Formula & Symmetry & Functional & Result \\
\hline
rhombohedral Pt6Ca2SiB & R-3m, rhombohedral & r2SCAN & unit cell volume (hexagonal axes, 30 atoms) 516.9 Å³ \\
trigonal SnCs2H6 & P-3m1, trigonal & r2SCAN+SOC & unit cell volume (Z = 1) 164.3 Å³ \\
InSbTe3 & Cmc21 & rev-vdW-DF2 & unit cell volume 651.8 Å³; number of formula units Z 4; volume per atom 32.59 Å³ \\
tetragonal Cs2GeBr4ClI & I4mm, tetragonal & r2SCAN & unit cell volume (Z = 2) 656.7 Å³; volume per atom 36.48 Å³ \\